Task: estimate the r2SCAN+rVV10 result for orthorhombic Li2S2O6·2H2O (#62).
Answer: hole effective mass along the a axis 7.1 mₑ, effective mass of holes in the c direction 13 mₑ and effective mass of holes in the b direction 50 mₑ

Q: What does r2SCAN+rVV10 give for monoclinic C18H12 (#14)?
A: The effective mass of holes in the b direction is 2.3 mₑ, the effective mass of holes in the c direction is 5.3 mₑ and the mh* normal to the bc plane is 34 mₑ.

Task: estimate the r2SCAN+U+rVV10 result for orthorhombic K5MnCl8 (#65).
Answer: effective mass of holes in the b direction 25 mₑ

Task: estimate the r2SCAN+rVV10 result for AgAlBrCl3 (P1).
Answer: hole effective mass at 5° from the normal to the ac plane 2.0 mₑ, hole effective mass mh* at 20° from the (100) normal 2.6 mₑ and mh at 3° to [001] 16 mₑ

Q: What does r²SCAN give for TlCrPa2O8 (Cmmm)?
A: The hole effective mass along the a axis is 18 mₑ and the effective mass of holes in the b direction is 19 mₑ.

Q: What does r2SCAN+rVV10 give for C10H10F3NO7 (P-1)?
A: The effective hole mass along a direction 18° from the a axis is 9.1 mₑ and the hole effective mass at 13° from [110] is 17 mₑ.

Task: estimate the r²SCAN result for tetragonal PuPoO4 (#141).
Answer: in-plane (ab) hole effective mass 3.2 mₑ

Q: What does r2SCAN+rVV10 give for hexagonal BaO (#194)?
A: The in-plane (ab) hole effective mass is 1.7 mₑ and the effective mass of holes in the c direction is 1.0 mₑ.

Task: estimate the r2SCAN+rVV10 result for Rb5Br4Cl (I4/mmm).
Answer: in-plane (ab) hole effective mass 2.2 mₑ and effective mass of holes in the c direction 32 mₑ

Q: What does r2SCAN+rVV10 give for monoclinic C8H18S2Te (#15)?
A: The effective mass of holes in the b direction is 16 mₑ, the mh at 7° to [001] is 19 mₑ and the hole effective mass mh* at 7° from the (100) normal is 23 mₑ.

Q: What does r²SCAN give for orthorhombic MgHgS2 (#33)?
A: The effective mass of holes in the b direction is 1.5 mₑ, the hole effective mass along the a axis is 1.6 mₑ and the effective mass of holes in the c direction is 2.0 mₑ.

Q: What does r2SCAN+U give for monoclinic Co7Sb2O12 (#5)?
A: The hole effective mass along the a axis is 2.3 mₑ and the effective mass of holes in the b direction is 2.9 mₑ.

Q: What does r2SCAN+U give for monoclinic K2AgUCl8 (#10)?
A: The hole effective mass at 3° from [101] is 2.6 mₑ, the effective mass of holes in the b direction is 8.5 mₑ and the hole effective mass at 5° from [10−1] is 45 mₑ.

Q: What does r2SCAN+rVV10 give for rhombohedral PaHS2 (#160)?
A: The in-plane (ab) hole effective mass is 5.8 mₑ and the effective mass of holes in the c direction is 0.51 mₑ.

Task: estimate the r²SCAN result for BaMnPF (P4/nmm).
Answer: in-plane (ab) hole effective mass 0.54 mₑ

Task: estimate the r2SCAN+rVV10 result for tetragonal RbPb2Br5 (#140).
Answer: in-plane (ab) hole effective mass 1.9 mₑ and effective mass of holes in the c direction 3.2 mₑ

Task: estimate the r2SCAN+rVV10 result for triclinic C8H10KNO6S (#2).
Answer: effective mass of holes in the b direction 12 mₑ

Task: estimate the r²SCAN result for Na2CuSbS3 (P21/c).
Answer: hole effective mass along the a axis 0.54 mₑ, effective mass of holes in the b direction 3.8 mₑ and effective hole mass along the ab-plane normal 12 mₑ

Q: What does r²SCAN give for Ba3PuTi2O9 (P-3m1)?
A: The in-plane (ab) hole effective mass is 20 mₑ and the effective mass of holes in the c direction is 12 mₑ.

Task: estimate the r²SCAN result for monoclinic Ba3Ho2Cu2PtO10 (#12).
Answer: effective hole mass along a direction 14° from the a axis 4.5 mₑ, effective mass of holes in the b direction 4.9 mₑ and hole effective mass mh* at 14° from the (001) normal 22 mₑ

Task: estimate the r²SCAN result for orthorhombic CsBiUO6 (#74).
Answer: effective mass of holes in the b direction 1.1 mₑ, hole effective mass along the a axis 1.7 mₑ and effective mass of holes in the c direction 2.3 mₑ

Q: What does r2SCAN+rVV10 give for α-BiI (C2/m)?
A: The effective mass of holes in the b direction is 0.47 mₑ, the hole effective mass along the a axis is 0.47 mₑ and the effective hole mass along the ab-plane normal is 28 mₑ.

Task: estimate the r²SCAN result for orthorhombic CsOH·2H2O (#29).
Answer: effective mass of holes in the b direction 25 mₑ

Task: estimate the r2SCAN+U result for BaMg30MnO32 (P4/mmm).
Answer: in-plane (ab) hole effective mass 23 mₑ

Q: What does r²SCAN give for trigonal TbDyCu2O4 (#164)?
A: The in-plane (ab) hole effective mass is 2.7 mₑ and the effective mass of holes in the c direction is 7.6 mₑ.

Q: What does r²SCAN give for trigonal Cs2RhAgH6 (#164)?
A: The in-plane (ab) hole effective mass is 5.3 mₑ and the effective mass of holes in the c direction is 1.1 mₑ.

Q: What does r²SCAN give for orthorhombic Cs2La2Ti3O10 (#42)?
A: The effective mass of holes in the c direction is 1.8 mₑ and the hole effective mass along the a axis is 2.0 mₑ.

Task: estimate the r²SCAN result for trigonal SrHfTeO6 (#163).
Answer: in-plane (ab) hole effective mass 3.9 mₑ and effective mass of holes in the c direction 6.6 mₑ

Task: estimate the r2SCAN+U result for monoclinic CaTiVO5 (#15).
Answer: effective mass of holes in the b direction 1.9 mₑ, hole effective mass mh* at 14° from the (100) normal 2.1 mₑ and mh at 14° to [001] 5.9 mₑ

Q: What does r2SCAN+rVV10 give for orthorhombic NaBaGaSe3 (#62)?
A: The effective mass of holes in the c direction is 0.21 mₑ and the effective mass of holes in the b direction is 3.0 mₑ.

Task: estimate the r2SCAN+rVV10 result for orthorhombic Sr2ScInSe5 (#36).
Answer: effective mass of holes in the c direction 1.1 mₑ, effective mass of holes in the b direction 1.3 mₑ and hole effective mass along the a axis 1.4 mₑ

Q: What does r²SCAN give for Sr2GaTaO6 (I4/m)?
A: The in-plane (ab) hole effective mass is 2.7 mₑ and the effective mass of holes in the c direction is 1.1 mₑ.